Within DFT (r2SCAN), Zn2AuAg (Cm) is found to have a ρ × λ (worst axis) of 11.4 ×10⁻¹⁶ Ω m².